[PBEsol] GeBi₂S₂Te₂ in #25: unit cell volume = 413.1 Å³, number of atoms in the cell = 14, volume per atom = 29.50 Å³
[PBE] hcp Nb in #194: volume of the conventional unit cell = 37.19 Å³, number of atoms in the cell = 2
[r2SCAN] Sn₅Ca in #65: cell volume V = 334.4 Å³, number of formula units Z = 2
[r2SCAN+rVV10] Ga₃YBr₆ in #14: conventional cell volume = 616.6 Å³, number of formula units Z = 2